Computed values

KAgMnBr6 in P312 by r2SCAN+U+rVV10 shifted to the HSE06 gap → refractive index at 589 nm (across c) 1.90, refractive index at 589 nm (along c) 1.49
RaSrSTe in R3m by DD-PBE0 → calculated smallest direct gap 3.390 eV
monoclinic Ta2Te3(20-1) on a trigonal Ta2C(10-10) substrate by r2SCAN+rVV10 → work of separation 1.75 J/m², shortest distance across 2.71 Å, contact potential 0.98 eV
La2Pt3AlSi4 in P-4m2 by r²SCAN → states at the Fermi level per eV per atom of its element (La 5d) 0.52, states at the Fermi level per eV per atom of its element (La 4f) 0.092, states at the Fermi level per eV per atom of its element (Pt 5d) 0.17, states at the Fermi level per eV per atom of its element (Al 3p) 0.13, states at the Fermi level per eV per atom of its element (Si 3p) 0.24
KAuCdSe2 in P-1, Ba-on-K substitution (Ba_K), 1 out of 6 by PBEsol+D3(BJ) (remark: doubtful: it includes the strain energy of another functional's geometry) → substitution energy -0.86 eV
YMo16O44 in P1 by r2SCAN+U → mean electron effective mass 2.30 electron masses
ZrNi6Al6 in Immm by r²SCAN → nearest neighbours (Ni–Ni) 2.43 Å, nearest neighbours (Ni–Al) 2.44 Å, nearest neighbours (Zr–Al) 2.76 Å
C12H6Br4O4S in C2/c by HSE → calculated band gap 4.05 eV